{"formula": "Ag3Au12Sn", "sg": "P4/mmm", "xc": "r2SCAN meta-GGA", "interband ε_2 averaged over 800–2500 nm": 29}